First-principles data

Calculations on Bi3SbO7 (No. 2) (gap: G0W0) with r²SCAN with the gap of G₀W₀@r²SCAN, with independent particles yield a highest principal long-wave refractive index of 2.23 and an energy of the single oscillator that stands for its dispersion of 7.9 eV.